Simulation summary

| Formula | Space group | Case | Method | Result |
|---|---|---|---|---|
| ErCuGe | P63mc | (10-10) surface, ending in half a plane of Er over CuGe | r2SCAN | Δz of surface Er (positive away from the slab center) -0.32 Å |
| monoclinic Cu₂VO₃(PO₄) | Cm | - | r2SCAN | C46 21.3 GPa |